Ba3Zn2Ga3 (#63) was studied in r2SCAN, where its CIELAB lightness equals 75, its a* (CIELAB colour) equals 3, its CIELAB yellow-blue coordinate b* equals -4 and its C* value in CIELAB color space equals 5.
LiSi2BO6 (#4) was studied in r2SCAN, where its electron DOS effective mass equals 0.56 m_e, its effective density of states in the conduction band at 300 K equals 1e+19 cm⁻³, its energy separation to the next conduction band equals 0.65 eV, its valence-band hole effective mass equals 25 m_e, its m*_DOS,h equals 15 m_e and its effective valence band density of states (300 K) equals 1.4e+21 cm⁻³.
Within r2SCAN+rVV10, palladium selenite (#12) (temperature: 600 K) is found to have a median phonon MFP for thermal transport of 7.8 nm, a κ-weighted median phonon speed of 2.1 km s⁻¹ and a median lifetime of heat-carrying phonons of 3.1 ps.
Ta5RuGe2 (#115) was studied in OFR2 (remark: doubtful: it includes the strain energy of another functional's geometry), where its ΔH_f equals -0.25 eV atom⁻¹.
Within r2SCAN, breithauptite (nickel antimonide) (#194) is found to have a G of 59.0 GPa, an elastic modulus (E) of 153 GPa, a Poisson coefficient of 0.30, a theoretical density of 8.75 g cm⁻³, a bulk modulus B of 125 GPa and a universal anisotropy index A^U of 0.13. In experiments on it, the density is 8.639 g/cm³ (breithauptite, X-ray density).
Ca2CrTaO6 (P21/c) was studied in r2SCAN+U, where its second-order elastic constant C44 equals 111 GPa, its second-order elastic constant C55 equals 97.2 GPa, its second-order elastic constant C66 equals 119 GPa, its second-order elastic constant C15 equals 0.4 GPa, its second-order elastic constant C25 equals -3.0 GPa and its second-order elastic constant C35 equals 7.3 GPa.
La8Co4Ag (#12) was studied in r2SCAN, where its average net Bader charge per La atom equals 0.81 e, its average net Bader charge per Co atom equals -1.35 e and its average net Bader charge per Ag atom equals -1.08 e.
Fr2SiP2 (#72) was studied in r2SCAN+rVV10, where its silicon 3p occupation number per atom equals 2.5, its phosphorus 3p occupation number per atom equals 4.2 and its occupied P 3p band centre relative to the VBM equals -2.22 eV.
Ti6In2O (C2/m) was studied in r2SCAN, where its volume dependence of the magnetic moment, ∂ln m/∂ln V equals 3.71 and its bulk modulus B equals 117 GPa.
Within r2SCAN+rVV10, C10H14Cl4CoN4 (#15) is found to have a cobalt 3d occupation number per atom of 7.3, an occupied Co 3d band centre relative to the VBM of -2.08 eV, a carbon 2p occupation number per atom of 2.5, an occupied C 2p band centre relative to the VBM of -5.57 eV, a nitrogen 2p occupation number per atom of 3.4 and an occupied N 2p band centre relative to the VBM of -6.40 eV.
Within PET-OMat-S (machine-learned potential), Zr6Al2BC (#225) ((1,1) superlattice) is found to have a bulk modulus B of 125 GPa.
Within r2SCAN, RhGe on AlN(0001) is found to have an interfacial energy of 2.04 J/m².
ordered Ga0.6In0.4Bi (#119) (+0.8% biaxial strain parallel to (100)) was studied in LDA, where its mean atomic volume equals 33.3 A^3/atom.
CeIrGe3 (#107) was studied in r2SCAN, where its resistivity × MFP, worst axis equals 35.1 ×10⁻¹⁶ Ω m².
ordered CdSiSb1.5P0.5(30-1) surface (#5) was studied in r2SCAN, where its surface energy γ equals 0.56 J/m².
Se-site Sn in zinc selenide (1 in every 16 substituted) was studied in PBEsol (remark: doubtful), where its computed max. energy gap near E_F equals 0.419 eV. In experiments on undoped ZnSe (cubic, F-43m), the band gap is 2.6 eV.
Within r2SCAN+rVV10, ordered Cs0.5Rb0.5CaBi (#99) (temperature: 300 K) is found to have a κ_L along a of 1.7 W m⁻¹ K⁻¹, a LTC along the b-axis of 1.7 W m⁻¹ K⁻¹ and a κ_ph ∥ c of 0.69 W m⁻¹ K⁻¹.
Within HSE06+D3, Ag2CdSiSe3S (#8) is found to have a computed bandgap energy of 1.60 eV.
Cu6BN (#164) was studied in r2SCAN, where its theoretical density equals 7.51 g cm⁻³, its formation energy with respect to competing phases equals 63 meV atom⁻¹, its atomization energy per atom equals 4.58 eV atom⁻¹ and its DOS(E_F) equals 0.22 per eV per atom.
ordered YTe0.5Se0.5 (#194) was studied in r2SCAN+rVV10, where its resistivity × MFP, worst axis equals 68.2 ×10⁻¹⁶ Ω m².
Within r2SCAN, Rh4Ni (I4/m) (at 5 GPa) (remark: without LO-TO splitting) is found to have a top zone-centre optical mode of 242 cm-1.
Electron carriers in barium titanate (#11) was studied in r2SCAN+SOC, where its S at carrier concentration 1e+18 cm⁻³ and T = 600 K equals -748 μV K⁻¹, its S at carrier concentration 1e+19 cm⁻³ and T = 600 K equals -550 μV K⁻¹, its S at carrier concentration 1e+20 cm⁻³ and T = 600 K equals -352 μV K⁻¹ and its S at carrier concentration 1e+21 cm⁻³ and T = 600 K equals -157 μV K⁻¹.
Within r2SCAN, Pd6ZnSb (#123) is found to have a density of electronic states at ε_F of 0.64 per eV per atom.
Ti2Mn12P7 (#174) was studied in r2SCAN, where its titanium 3d occupation number per atom equals 3.0, its centre of gravity of the occupied Ti 3d states with respect to the Fermi energy equals -2.26 eV, its manganese 3d occupation number per atom equals 5.9, its centre of gravity of the occupied Mn 3d states with respect to the Fermi energy equals -2.53 eV, its phosphorus 3p occupation number per atom equals 3.9 and its centre of gravity of the occupied P 3p states with respect to the Fermi energy equals -5.19 eV.
ZrFeRhGa (#216) (ε_biax = +1.5% in the (001) plane, all other strains zero) was studied in HSE06 (remark: doubtful), where its computed E_g^dir equals 0.775 eV.
Within PBEsol+SOC, Co2P2O7 (C2/m) is found to have a total magnetic moment per atom of 0.54 μ_B/atom.
InPO4·H2O (#2) was studied in r2SCAN, where its first-neighbor distance r(H–O) equals 0.98 Å, its first-neighbor distance r(P–O) equals 1.51 Å and its first-neighbor distance r(In–O) equals 2.08 Å.
Within r2SCAN+rVV10, NaTl3Np2S6 (C2/m) is found to have an average net Bader charge per Na atom of 0.86 e, an average net Bader charge per Tl atom of 0.60 e, an average net Bader charge per Np atom of 2.01 e and an average net Bader charge per S atom of -1.12 e.
NiSi2 (Fm-3m) was studied in r2SCAN, where its Ni root mean square displacement (1D RMSD) at 298 K equals 0.070 Å and its Si root mean square displacement (1D RMSD) at 298 K equals 0.070 Å.
glassy Si0.78Ge0.12Al0.1Ox was studied in r2SCAN+rVV10 (remark: a learned potential made the glass), where its density (d) equals 2.418 g cm⁻³, its elastic modulus (E) equals 65.264 GPa, its ⟨CN_cation⟩ equals 3.994, its mean bond length ⟨d⟩ equals 1.647 Å and its formation energy per atom equals -2.811 eV atom⁻¹.
lithium oxide (#136) was studied in DD-PBE0, where its computed E_g^dir equals 6.658 eV.
O-site C in glassy niobium-oxygen (28.6 at.% Nb and 71.4 at.% O) (mean value for the sites sampled) was studied in HSE06 (remark: this method missed its lab check; a learned potential made the glass; only 1 of 6 sites gave a value), where its E_vert(-1→0) referenced to the valence band maximum equals 2.66 eV and its vertical (Franck–Condon) -1 → 0 transition level below the CBM equals 1.78 eV.